Simulation summary

Within r2SCAN with spin–orbit coupling, n-type conduction in CaCO3-IIIb is found to have a thermoelectric power (TEP) at 600 K with doping of 1e+18 per cubic centimetre of -755 uV/K, a thermoelectric power (TEP) at 600 K with doping of 1e+19 per cubic centimetre of -557 uV/K, a thermoelectric power (TEP) at 600 K with doping of 1e+20 per cubic centimetre of -359 uV/K and a thermoelectric power (TEP) at 600 K with doping of 1e+21 per cubic centimetre of -170 uV/K.
N-type conduction in Zn4P6S18 (space group C2/m) was studied in HSE06 with spin–orbit coupling, where its thermoelectric power (TEP) at 600 K with doping of 1e+18 per cubic centimetre equals -666 uV/K, its thermoelectric power (TEP) at 600 K with doping of 1e+19 per cubic centimetre equals -468 uV/K, its thermoelectric power (TEP) at 600 K with doping of 1e+20 per cubic centimetre equals -268 uV/K and its thermoelectric power (TEP) at 600 K with doping of 1e+21 per cubic centimetre equals -56 uV/K.
Holes in the valence band of In2Ba3O5Te (space group P4/mmm) was studied in HSE06 with spin–orbit coupling, where its thermoelectric power (TEP) at 600 K with doping of 1e+18 per cubic centimetre equals 170 uV/K, its thermoelectric power (TEP) at 600 K with doping of 1e+19 per cubic centimetre equals 369 uV/K, its thermoelectric power (TEP) at 600 K with doping of 1e+20 per cubic centimetre equals 194 uV/K and its thermoelectric power (TEP) at 600 K with doping of 1e+21 per cubic centimetre equals 105 uV/K.
Holes in HfTi2N4 (space group Cmcm) was studied in r2SCAN with spin–orbit coupling (remark: The undoped crystal's own electrons and holes change the coefficient by 10 μV/K or more up to 10²¹ per cm³ at 300 K, up to 10²¹ at 600 K and up to 10²¹ at 900 K, and the second set's often at heavier doping and lower temperature too. Those values hang on the overlap, and on giving electrons and holes the same relaxation time. r2SCAN can close a real gap. HSE06 gives these bands no gap), where its thermoelectric power (TEP) at 600 K with doping of 1e+18 per cubic centimetre equals 2 uV/K, its thermoelectric power (TEP) at 600 K with doping of 1e+19 per cubic centimetre equals 3 uV/K, its thermoelectric power (TEP) at 600 K with doping of 1e+20 per cubic centimetre equals 6 uV/K and its thermoelectric power (TEP) at 600 K with doping of 1e+21 per cubic centimetre equals 34 uV/K.